DFT results

barium lanthanum zinc selenide BaLa2ZnSe5 (I4/mcm, No. 140) by DFT (r2SCAN) => volume of the unit cell 988.6 Å³, number of formula units Z 4
RbBrF2 (P63/mmc) by hybrid DFT (HSE06) => cell volume 223.6 Å³, number of atoms in the cell 8, volume per atom 27.95 Å³
HfTi4N5 (I4/mmm) by PET-MAD-S 1.6 (machine-learned potential) => unit cell volume 200.9 Å³, number of formula units Z 2
scandium zinc antimonide Sc4ZnSb5 (I4/m, No. 87) by r2SCAN+rVV10 => conventional cell volume (20 atoms) 499.8 Å³, volume per atom 24.99 Å³
KGe2SbBr8 (P-1, No. 2) by r2SCAN+rVV10 => unit cell volume (Z = 1) 401.8 Å³, volume per atom 33.48 Å³
La-Co-Ga compound La5CoGa2 (Pbam, No. 55) by DFT (r2SCAN) => volume of the conventional unit cell 463.0 Å³, number of atoms in the cell 16
permingeatite (Cu3SbSe4) by DFT (r2SCAN) => volume of the conventional unit cell 361.3 Å³, number of atoms in the cell 16
sodium copper sulfide Na2Cu4S3 (C2/m, No. 12) by DFT (PBE) => cell volume 607.7 Å³, number of atoms in the cell 36
Y-Ir-Au-Ga compound Y2IrAuGa4 (Amm2, No. 38) by DFT (r2SCAN) => conventional cell volume 297.0 Å³, number of atoms in the cell 16
rubidium sodium cadmium selenide RbNaCdSe2 (I-4m2, No. 119) by DFT (PBEsol) => cell volume V (10 atoms) 284.0 Å³
RbNaN4 (I41/amd) by DFT (r2SCAN) => unit cell volume 417.1 Å³, number of atoms in the cell 24
manganese rhodium boride Mn2Rh2B (P4/mmm, No. 123) by DFT (r2SCAN) => unit cell volume (Z = 1) 66.30 Å³, volume per atom 13.26 Å³
Ti (Im-3m, No. 229) by DFT (r2SCAN) => volume of the conventional unit cell (2 atoms) 35.76 Å³
magnesium tantalum nitride MgTa2N4 (Cm, No. 8) by DFT (r2SCAN) => unit-cell volume 164.1 Å³, number of formula units Z 2, volume per atom 11.72 Å³
TiWO4 (Pc) by MACE-MPA-0 (machine-learned potential) => unit-cell volume 129.6 Å³, number of formula units Z 2, volume per atom 10.80 Å³
tantalum niobium oxide TaNb2O6 (P2_1/c, No. 14) by hybrid DFT (HSE06) => unit cell volume (Z = 4) 418.7 Å³